Computed values

Q: What does r2SCAN give for aluminum trichloride (R3̄c)?
A: The D_calc is 2.72 g/cc, the energy relative to the most stable decomposition products is 147 meV/atom and the E_coh per atom is 3.51 eV/atom.
In the lab, AlCl3 (C2/m) shows a cohesive energy of 1395.6 kJ/mol (298 K, enthalpy of atomisation at 298.15 K). In the lab, AlCl3 (hexagonal) shows a density of 2.44 g/cm³ (298 K, fused).

Task: estimate the r2SCAN result for NiZrWN4 (P2/c).
Answer: D_calc 7.60 g/cc and E_coh per atom 6.04 eV/atom

Q: What does r2SCAN give for BaMgSi (P4/nmm)?
A: The D_calc is 3.70 g/cc, the energy relative to the most stable decomposition products is -98 meV/atom, the E_coh per atom is 3.28 eV/atom and the DOS at the Fermi level is 0.08 per eV per atom.
Experiment gives BaMgSi (P4/nmm) a density of 3.81 g/cm³ (anti-PbFCl type, directly measured density).

Q: What does r2SCAN+rVV10 give for melt-quenched amorphous AlHfON (24 at.% Al, 18.1 at.% Hf, 28.9 at.% O and 28.9 at.% N) (remark: a learned potential made the glass)?
A: The material density is 6.621 g/cc, the Young's modulus (Y) is 178.257 GPa, the mean number of nearest neighbours around a cation is 4.889, the mean bond distance is 1.996 angstrom and the ΔE_form is -2.417 eV/atom.